{"compound": "GaTlRb2Br4", "space_group": "P2/m", "method": "r2SCAN+rVV10", "mean Rb Bader volume [Å^3]": 29.0, "mean Tl Bader volume [Å^3]": 33.0, "mean Ga Bader volume [Å^3]": 26.5, "mean Br Bader volume [Å^3]": 43.4}